| Compound | Symmetry | Theory | Density of states at the Fermi level [per eV per atom] |
|---|---|---|---|
| trigonal Mg₂InSb₂ | P3̄m1, No. 164 | r2SCAN+rVV10 | 0.32 |